Calculated properties

r²SCAN+rVV10 run on monoclinic WO3 (P2_1/c, no. 14), uniaxially strained by -3% along [100], zero transverse strain finished: energy difference ΔE with respect to the unstrained lattice = 2.953 meV per atom, applied uniaxial stress (σ > 0 for tension) = -5.928 GPa
r²SCAN+SOC run on InGeGaTe3 (I4mm, no. 107), +2% biaxial strain parallel to (100), zero out-of-plane strain finished: energy difference ΔE with respect to the unstrained lattice = 5.517 meV per atom, average in-plane normal stress (+ tensile, − compressive) = 1.511 GPa
DFT-r2SCAN run on ordered Mg0.5Hg0.5Te (P-4m2, no. 115), -1% (001) biaxial strain finished: energy difference ΔE with respect to the unstrained lattice = 0.836 meV per atom, average in-plane normal stress (+ tensile, − compressive) = -0.392 GPa
DFT-r2SCAN run on Ca2Co2BSi (Immm), -3% biaxial strain in the (100) plane (remark: doubtful) finished: energy difference ΔE with respect to the unstrained lattice = 15.53 meV per atom
PET-OMAD-S (machine-learned potential) run on ordered Sc0.5Al0.25Ga0.25N (C2/m, no. 12), +2.4% biaxial strain parallel to (001), zero out-of-plane strain finished: energy difference ΔE with respect to the unstrained lattice = 17.33 meV per atom, average in-plane normal stress (+ tensile, − compressive) = 10.86 GPa
PET-OMat-S+D3(BJ) (machine-learned potential) run on zirconium sulfide ZrS3 (P2_1/m, no. 11), uniaxially strained by +3% along [010], zero transverse strain finished: energy difference ΔE with respect to the unstrained lattice = 7.945 meV per atom, applied uniaxial stress (σ > 0 for tension) = 4.096 GPa
DFT (LDA) run on rubidium platinum sulfide Rb2Pt3S4 (Fmmm, no. 69), -3% (001) biaxial strain finished: energy difference ΔE with respect to the unstrained lattice = 13.21 meV per atom, average in-plane normal stress (+ tensile, − compressive) = -3.022 GPa
Tersoff (force field) run on Ge2Si (Imm2, no. 44), under uniaxial strain of -1.5% in the [001] direction finished: energy difference ΔE with respect to the unstrained lattice = 1.691 meV per atom, applied uniaxial stress (σ > 0 for tension) = -1.652 GPa
PET-OMat-S (machine-learned potential) run on monoclinic wolframite-type CuWO4 (P2/c), +3% biaxial strain in the (010) plane, other dimensions held (remark: not the ground state) finished: energy difference ΔE with respect to the unstrained lattice = 15.10 meV per atom, average in-plane normal stress (+ tensile, − compressive) = 6.623 GPa
Stillinger-Weber (force field) run on ordered ZnSe0.125Te0.875 (Pmm2, no. 25), under +3.6% shear between [100] and [001] finished: energy difference ΔE with respect to the unstrained lattice = 2.956 meV per atom, shear stress component = 0.963 GPa
rVV10 run on InGaSTe (P-3m1), -1% biaxial strain in the (0001) plane finished: energy difference ΔE with respect to the unstrained lattice = 1.273 meV per atom, average in-plane normal stress (+ tensile, − compressive) = -0.695 GPa
DFT-PBEsol run on ordered BaSe0.25Te0.75 (Cmmm, no. 65), +0.8% (001) biaxial strain finished: energy difference ΔE with respect to the unstrained lattice = 0.987 meV per atom, average in-plane normal stress (+ tensile, − compressive) = 0.487 GPa